Calculated properties

Tl2SiF6 (Fm-3m) / GW (G₀W₀@PBE) / calculated lowest direct band-gap energy E_dir: 7.653 eV